formula & space group & functional & result \\
\hline
SrCo$_2$P$_2$ & P3$_2$21 & r2SCAN meta-GGA & conventional cell volume 241.4 Å³; number of formula units Z 3; volume per atom 16.09 Å³ \\
Tb$_5$Pd$_2$Bi & I4/mcm & r2SCAN meta-GGA & unit cell volume (32 atoms) 840.0 Å³; volume per atom 26.25 Å³ \\
Rb2GdLuO4 & P2/m & HSE06 hybrid DFT & unit cell volume 136.6 Å³; number of formula units Z 1 \\
SbAlO$_3$ & R3m & AM05 & cell volume (hexagonal axes, 15 atoms) 167.5 Å³ \\
Ta$_5$Mo & P4/mmm & EAM (force field) & cell volume V (6 atoms) 105.3 Å³ \\
RbHCl$_2$ & Pnnm & r²SCAN+rVV10 & unit cell volume 247.4 Å³; number of formula units Z 2; volume per atom 30.93 Å³ \\
Cd$_3$ZnTe$_2$S$_2$ & Pmm2 & DFT (PBEsol) & unit cell volume (8 atoms) 220.6 Å³ \\
In$_2$Al$_5$P$_3$As$_4$ & R3m & GFN1-xTB (tight binding) & cell volume (hexagonal axes) 955.5 Å³; number of atoms in the cell 42 \\
Ti$_2$NbAu & Fm$\bar{3}$m & OFR2 & cell volume (16 atoms) 260.4 Å³ \\
Na$_4$MgTe$_2$Cl$_2$ & I4/mmm & PET-MAD-S 1.6 (machine-learned potential) & unit cell volume 456.8 Å³; number of formula units Z 2 \\
Mo$_2$SiP & P4mm & HSE12s & conventional cell volume (Z = 1) 53.92 Å³ \\
β-CoAl & - & DFT (PBE) & unit cell volume (Z = 1) 23.15 Å³; volume per atom 11.58 Å³ \\
scheelite GdTaO$_4$ & - & r2SCAN meta-GGA & cell volume 306.5 Å³; number of atoms in the cell 24 \\
BaSiF$_6$ & R$\bar{3}$m & r2SCAN meta-GGA & cell volume (hexagonal axes, Z = 3) 313.4 Å³ \\
Mg$_3$Pt$_2$Ag & Cmmm & r2SCAN meta-GGA & cell volume V (12 atoms) 195.2 Å³ \\
Lu$_2$Cr$_2$C$_3$ & C2/m & r2SCAN meta-GGA & volume of the conventional unit cell (Z = 2) 177.9 Å³; volume per atom 12.71 Å³ \\
ScInLa$_2$Se$_6$ & Pm & r2SCAN meta-GGA & cell volume V 281.9 Å³; number of atoms in the cell 10; volume per atom 28.19 Å³ \\
Pt$_2$Ga$_5$ & R$\bar{3}$m & r²SCAN+rVV10 & unit cell volume (hexagonal axes) 367.8 Å³; number of atoms in the cell 21; volume per atom 17.51 Å³ \\
NaSn & P4/mmm & rev-vdW-DF2 & cell volume 54.00 Å³; number of formula units Z 1 \\
BiRuO$_3$ & P4mm & rev-vdW-DF2 & conventional cell volume 64.20 Å³; number of atoms in the cell 5 \\
rock-salt SnSe & Fm$\bar{3}$m & HSEsol & unit-cell volume 209.4 Å³; number of formula units Z 4 \\
NaBi$_3$Se$_5$ & C2/m & r²SCAN+rVV10 & unit cell volume 1013 Å³; number of atoms in the cell 36 \\
Ca$_2$FeB$_{10}$ & Pbam & r2SCAN meta-GGA & conventional cell volume (26 atoms) 263.9 Å³ \\
elpasolite Cs$_2$NaYF$_6$ & - & r2SCAN meta-GGA & unit cell volume 735.2 Å³; number of formula units Z 4; volume per atom 18.38 Å³ \\
La$_2$Pd$_6$AuB & C2/m & r2SCAN meta-GGA & unit-cell volume (Z = 2) 380.6 Å³ \\
BiCuTeO & P4/nmm & PET-MAD-S 1.6 (machine-learned potential) & cell volume V 157.2 Å³; number of formula units Z 2 \\
Ca$_2$Ru$_2$Ga$_2$C & C2/m & r2SCAN meta-GGA & unit cell volume 257.7 Å³; number of atoms in the cell 14 \\
Nb$_5$Mo & P4/mmm & r²SCAN+SOC & unit cell volume 105.3 Å³; number of formula units Z 1 \\
MgYScAl & F-43m & HSE06 hybrid DFT & volume of the unit cell (Z = 4) 364.0 Å³; volume per atom 22.75 Å³ \\
ε-CoSi & - & DFT (PBE) & volume of the conventional unit cell 86.89 Å³; number of formula units Z 4 \\
W4VRu & P4/mmm & SevenNet-0 (machine-learned potential) & unit-cell volume 92.89 Å³; number of formula units Z 1 \\
Sn & I4/mmm & PET-MAD-S 1.6 (machine-learned potential) & volume of the unit cell (8 atoms) 299.7 Å³ \\